VNi₆Pt₂ intermetallic in C2/m
functional: r2SCAN
average atomic basin volume of vanadium from Bader analysis: 8.7 Å³
average atomic basin volume of nickel from Bader analysis: 10.7 Å³
average atomic basin volume of platinum from Bader analysis: 17.0 Å³

NiSn(BO3)2 in R-3
functional: r2SCAN
ρ_calc: 5.19 g/cm^3
energy relative to competing phases: -26 meV atom⁻¹
E_coh: 5.84 eV per atom

BaSrSn in Pnma
functional: r2SCAN
K0: 26 GPa

rhodium vanadium oxide RhVO₄ in I4₁md
functional: r2SCAN
calculated band gap: 0.4 eV